Calculations on the (110) facet of IrCoGe$_{2}$ in Fm$\bar{3}$m (4.2 Å film) with PBEsol+DMFT yield a Sommerfeld constant of 10.544 mJ/(mol K²).